Computed values

* InNi$_2$Pr [Pmma, #51]: PBEsol cell volume 142.2 Å³, number of atoms in the cell 8, volume per atom 17.77 Å³
* La11Rh4In9 [Cmmm]: r²SCAN volume of the conventional unit cell 1336 Å³, number of atoms in the cell 48
* Mo$_2$Ta$_2$S$_5$Se$_3$ [Pm, #6]: PBE+D3(BJ) conventional cell volume 227.8 Å³, number of formula units Z 1, volume per atom 18.98 Å³
* VTa$_3$S$_{10}$ [Pmm2, #25]: PET-MAD-S 1.6 (machine-learned potential) cell volume 302.9 Å³, number of atoms in the cell 14
* rocksalt NaH: optB88-vdW unit cell volume (8 atoms) 110.0 Å³
* AgAlTeS [Cc]: r²SCANh cell volume V 408.8 Å³, number of atoms in the cell 16, volume per atom 25.55 Å³
* MoTi$_2$NbC$_4$ [Cmm2, #35]: LDA unit cell volume (Z = 2) 168.2 Å³
* InPd$_2$W [P4/mmm, #123]: HSE06 conventional cell volume (Z = 1) 64.23 Å³, volume per atom 16.06 Å³
* BiAuF$_4$ [Cmmm, #65]: RPBE (remark: doubtful: it relaxed to a cell whose proportions differ from the given one's by over 8%) conventional cell volume 242.4 Å³, number of atoms in the cell 12, volume per atom 20.20 Å³
* ZnCuSmGe$_2$ [P4/nmm, #129]: r²SCAN volume of the conventional unit cell 179.5 Å³, number of atoms in the cell 10, volume per atom 17.95 Å³
* In$_3$B$_2$P$_5$ [P4/mmm, #123]: PET-OMat-S (machine-learned potential) cell volume 174.4 Å³, number of atoms in the cell 10
* Pd$_5$SbGe [P4/mmm, #123]: PBEsol conventional cell volume (7 atoms) 111.3 Å³
* Fe$_4$V$_3$NbTa$_4$ [P2/m, #10]: PBEsol conventional cell volume (12 atoms) 166.3 Å³, volume per atom 13.86 Å³
* GaInNb$_4$C$_2$ [P-6m2, #187]: BEEF-vdW volume of the conventional unit cell 122.6 Å³, number of formula units Z 1, volume per atom 15.32 Å³
* PbOS [P4/nmm, #129]: PBE+D3(BJ) cell volume (6 atoms) 104.3 Å³
* Ti$_5$N$_4$ [C2/m, #12]: r²SCAN unit cell volume (18 atoms) 188.8 Å³, volume per atom 10.49 Å³
* KNiInF6 [P312]: r²SCAN+U volume of the conventional unit cell 146.2 Å³, number of atoms in the cell 9
* BiCuSb$_2$ [P-3m1, #164]: r²SCAN+rVV10 unit cell volume 101.2 Å³, number of formula units Z 1, volume per atom 25.31 Å³
* NiCaO$_2$ [R-3m, #166]: r²SCAN+U unit cell volume (hexagonal axes, Z = 3) 133.6 Å³
* SrBa$_2$O$_3$ [P-3m1, #164]: r²SCAN+rVV10 unit cell volume (Z = 1) 117.6 Å³, volume per atom 19.60 Å³
* LiS$_8$ [C2/m, #12]: r²SCAN+D3(BJ) cell volume V (Z = 2) 371.4 Å³
* Zn$_2$Hg$_3$Te$_5$ [Imm2, #44]: HSE06 unit-cell volume 652.9 Å³, number of formula units Z 2, volume per atom 32.64 Å³
* GaInY$_6$N$_8$ [C2/m, #12]: PBE unit-cell volume (32 atoms) 444.7 Å³, volume per atom 13.90 Å³
* YZr3 [P4/mmm]: r²SCAN conventional cell volume 102.1 Å³, number of atoms in the cell 4
* WTa$_3$ [Immm, #71]: HSEsol+SOC volume of the conventional unit cell (8 atoms) 136.9 Å³
* Au$_2$Sr$_2$Sb [Immm, #71]: PET-OMat-S (machine-learned potential) unit cell volume (10 atoms) 283.8 Å³
* Pb$_3$Si$_3$N$_8$ [R3, #146]: SevenNet-l3i5 (machine-learned potential) unit cell volume (hexagonal axes) 555.4 Å³, number of atoms in the cell 42, volume per atom 13.22 Å³
* ordered Sn$_{0.8}$Ge$_{0.2}$Se [I4, #79]: LDA volume of the conventional unit cell (20 atoms) 497.4 Å³
* Mg$_4$BaB$_5$ [P4/mmm, #123]: r²SCAN conventional cell volume (Z = 6) 970.2 Å³
* CdAu$_2$SiSe$_3$Te [Cm, #8]: MACE-MPA-0 (machine-learned potential) cell volume V (Z = 2) 443.4 Å³
* Sn$_4$Mn$_4$Sm$_3$ [Immm, #71]: r²SCAN conventional cell volume (22 atoms) 510.0 Å³, volume per atom 23.18 Å³
* ordered In$_{0.5}$Ga$_{0.5}$N [P3m1, #156]: PW91 cell volume V (4 atoms) 55.25 Å³